DFT results

TiSn2Te2Se4 (space group C2/m, no. 12), -2% biaxial strain in the (001) plane
functional: r2SCAN+rVV10
lattice constant a: 6.702 Å
lattice constant b: 11.32 Å
lattice constant c: 6.440 Å
density: 5.826 g/cm³
mean distance to the nearest neighbour: 2.653 Å
shortest distance from Sn to its first shell of neighbours: 2.683 Å